rhombohedral LaZn3As3 (R-3); r2SCAN; ΔE(VB1–VB2): 0.00 eV